Computed values

Q: What does HSE06 + SOC give for holes in Mg2Cd2TeSe3 in C2?
A: The max. power factor/τ (T = 300 K) is 8.1 ×10¹⁰ W/(m K² s), the max. power factor/τ (T = 600 K) is 25 ×10¹⁰ W/(m K² s) and the max. power factor/τ (T = 900 K) is 38 ×10¹⁰ W/(m K² s).

Q: What does r2SCAN + SOC give for Fe$_5$Mn in Amm2, orthorhombic?
A: The spin part of the magnetisation is 2.74 T.